Calculated properties

compound; symmetry; method; result
Au4Sn3Sb (gold tin antimonide); I4/mmm, no. 139; r2SCAN meta-GGA; conventional cell volume (16 atoms) 369.3 Å³
LuRuB2; Pnma; DFT (PBE); "conventional cell volume 192.0 Å³; number of formula units Z 4; volume per atom 12.00 Å³"
MgZn6O7 (magnesium zinc oxide); Imm2, no. 44; MACE-MPA-0 (machine-learned potential); "conventional cell volume (Z = 2) 346.8 Å³; volume per atom 12.39 Å³"
GaAl2BP4; P3m1, no. 156; GFN1-xTB (tight binding); conventional cell volume (Z = 1) 154.9 Å³